DFT results

With r2SCAN meta-GGA, we obtain for a random solid solution of Y₂.₅Zr₂.₅Ge₃ (P6₃/mcm) a mean absolute spin magnetic moment within Zr atomic spheres of 0.14 μB.
Calculations on Na₂Hg₃In (P6̄m2) with r2SCAN+rVV10 yield a volume per atom of 24 Å³/atom.
With DFT (PBEsol), we obtain for FePtCo₂Mn₈ (Pm) (remark: doubtful) a N(E) within ~0.4 eV of E_F of 1.185 states/eV per atom, a spin polarization P close to the Fermi level of 8.23 %, a largest single-site spin moment (m_max) of 1.936 μB and a mixing energy relative to FeCoMn₄ and PtCoMn₄ in the P21/m structure of 11.61 meV/atom.
Calculations on a neutral Cu vacancy (V_Cu) in famatinite-type Cu₃AsSe₄ (site 2a at 0 0 0, Cu-rich) with r2SCAN meta-GGA yield a defect formation energy (no ionic relaxation) of 0.60 eV and a net moment change of 0.0 μB.
With r2SCAN meta-GGA, we obtain for NbFe₄Pd (F4̄3m) (remark: metallic, and in good metals electrons carry most of the heat) a bulk/shear modulus ratio of 2.02, a speed of sound (longitudinal) of 5.85 km s⁻¹, a transverse wave speed c_T of 3.20 km s⁻¹, a mean acoustic wave velocity of 3.56 km s⁻¹, a Θ_D of 449 K and a κ_ph,min of 1.2 W/m-K.
Calculations on Hf₃MnRh₂ (P4/mmm) with r2SCAN meta-GGA yield a Drude plasma frequency of 4.58 eV, a root-mean-square Fermi velocity of 5.29 ×10⁵ m/s, a ρ·λ of 12.9 ×10⁻¹⁶ Ω m², a plasma frequency along the direction where it is lowest of 3.15 eV, a plasma frequency along the direction where it is highest of 5.14 eV and a figure of merit ρλ along the optimal transport axis of 10.5 ×10⁻¹⁶ Ω m².
Calculations on PbSnS₂ (Amm2) (+1% biaxial strain in the (001) plane, other dimensions held) with rSCAN yield an electron effective mass m* of 0.22 m_e.
Calculations on C on S's site next to Se on S's site in 2H-MoS2 (P63/mmc) with HSE06 hybrid DFT yield a pairing energy (positive = bound) for E_F at the VBM of 0.12 eV, a pairing energy (positive = bound) for E_F at midgap of 0.04 eV and a pairing energy (positive = bound) for neutral defects of 0.12 eV.
Calculations on RbCoCrTe₃ (P2₁/m) with r2SCAN+rVV10 yield a net magnetization of 0.1 Bohr magnetons per atom.
Calculations on N substituting for Te (N_Te) in Cu₂CdGeTe₄ (I4̄2m) with r2SCAN+rVV10 with HSE06 band edges yield an ε(0/1-) − E_v of 0.04 eV and an E_c − ε(0/1-) of 0.65 eV.
Calculations on Y₂Ir₅GaB₂ (P4/mbm) with r2SCAN meta-GGA yield a ρλ along the worst axis of 59.9 ×10⁻¹⁶ Ω m².
Experimentally, SnO (P4/nmm) has a surface electron affinity of 3.8 eV (printed film about 4 nm thick, UPS). Calculations on the (110) surface of SnO (Cmce) (ending in O over Sn, pattern: 2 of 2 that end so, from the bulk band edges) with r2SCAN+rVV10 yield a surface electron affinity of 3.4 eV.
Calculations on KSmF₄ (Pnma) with r2SCAN meta-GGA (remark: 4f levels left out) yield a hydrostatic pressure coefficient of the energy gap of 104 meV/GPa, a calculated band gap volume deformation potential of -7.04 eV, a calculated direct-gap volume deformation potential a_V of -6.67 eV and a B of 67.8 GPa.
Calculations on SiS (Cmcm) with r2SCAN+D4 yield a formation energy per atom of 0.0 eV atom⁻¹.
Calculations on BaMo₂F₈ (Immm) with r2SCAN+U yield a C44 of 14.2 GPa, a C55 of 23.9 GPa and a C66 of 5.3 GPa.
With r2SCAN meta-GGA, we obtain for the (1 0 1) Sc₃AgN surface (I4/mcm) (top layer a half layer of ScAg, then Sc) a surface formation energy of 1.8 J/m².
With r2SCAN meta-GGA, we obtain for a film of WIr on ZnS(110) a specific interfacial energy of 1.82 J/m².
With HSE06 hybrid DFT, we obtain for the (10-3) surface of Ca4Ta2O9 (P21/c) (ending in Ca2Ta2O5 over O, from the bulk band edges) a surface electron affinity of 1.6 eV.
With PBEsol+DMFT, we obtain for TiCo₂In (Fm3̄m) (on the lattice of HfCo2In) a maximum dynamically screened moment of a d shell in the paramagnetic state of 0.576 μB, a largest unscreened (instantaneous) d-shell local moment of 1.603 μB and a QP mass enhancement of 2.244.
Calculations on ScNi2Pd4 (P21/m) with r2SCAN meta-GGA (remark: the magnetic order is undecided) yield a net magnetization of 0.2 Bohr magnetons per atom.
With HSE06 hybrid DFT, we obtain for a neutral Zn vacancy (V_Zn) (site 1 of 3) in La₂RhAu₃Zn₄ (P4̄m2) (30-atom cell) a N(E) within ~0.4 eV of E_F of 0.479 states/eV per atom.
Calculations on V₆W₅Mn (Immm) with r2SCAN meta-GGA yield an absolute local spin moment on W including SOC of 0.11 μB and an absolute local spin moment on Mn including SOC of 2.63 μB.
Calculations on ZrCo₂Ga₃ (P6/mmm) with r2SCAN meta-GGA (remark: The state that began with all its spins parallel has lost its moments, and lies 9.2 meV per spin above this order in r2SCAN, which is far less than parallel spins do in the model. So its spins don't follow the model, and none of these values can be relied on) yield a mean atomic spin moment of cobalt including its induced spin density of 0.53 μB.
With r2SCAN meta-GGA, we obtain for Mg₅HgSi (P4/mmm) a net magnetization of 0.0 Bohr magnetons per atom.